Calculated properties

| Crystal | Space group | Functional | Result |
|---|---|---|---|
| ScLaNa₂Te₄ | P2/m | r2SCAN + SOC | valence split off energy 0.84 eV; valence spin splitting 0.00 meV; valence spin splitting coefficient α 0.00 eV Å; conduction spin splitting 0.00 meV; conduction spin splitting coefficient α 0.00 eV Å |
| Ba₂Li₂SbP | P6̄m2 | r2SCAN + SOC | valence split off energy 0.42 eV; valence spin splitting 0.00 meV; conduction spin splitting 0.00 meV |
| MgBeSn2P4 | I-4 | r2SCAN + SOC | valence split off energy 0.081 eV; valence spin splitting 0.00 meV; conduction spin splitting 0.00 meV |
| Ca₄SrS₅ | C2/m | r2SCAN + SOC | valence split off energy 0.093 eV; valence spin splitting 0.00 meV; valence spin splitting coefficient α 0.00 eV Å; conduction spin splitting 0.00 meV; conduction spin splitting coefficient α 0.00 eV Å |